Compound	Symmetry	Case	Theory	Result
La3ZrPd12(111) surface	Im-3m	-	r²SCAN	specific surface energy 1.4 J/m^2
fcc Cu	-	+2% axial strain along [110] at fixed cross-section	HISS	DOS near E_F (about ±0.2 eV) 0.212 states/eV per atom; mean carrier speed at the Fermi energy 15.49 10⁵ m/s
Ir(111) on BAs(110) (zinc blende structure)	-	-	r²SCAN+rVV10	interfacial distance 1.79 Å
Fe2WSi	P4/mmm	-	r²SCAN	first-neighbor distance r(Fe–Si) 2.45 Å; first-neighbor distance r(Fe–W) 2.60 Å